Simulation summary

According to r²SCAN, Li3AsSSe3 in Cc has a unit cell volume (Z = 4) of 617.6 Å³.